{"compound": "Mg3Ga8", "space_group": "C2/m", "method": "r²SCAN", "energy above hull [meV/atom]": 86, "cohesive energy [eV/atom]": 2.58, "states at Fermi level [per eV per atom]": 0.33, "unenhanced Sommerfeld coefficient [mJ/(mol K²)]": 8.6, "density [g/cm³]": 5.20}
{"compound": "1T-tantalum(IV) telluride (TaTe2)", "space_group": "P3̄m1", "method": "r2SCAN+rVV10", "energy above hull [meV/atom]": 39, "cohesive energy [eV/atom]": 4.84, "states at Fermi level [per eV per atom]": 0.59, "unenhanced Sommerfeld coefficient [mJ/(mol K²)]": 4.17, "density [g/cm³]": 8.83, "formation energy with spin-orbit coupling [eV/atom]": -0.383, "experiment": "TaTe2 (phase not stated): density 9.4 g/cm³ (monoclinic)"}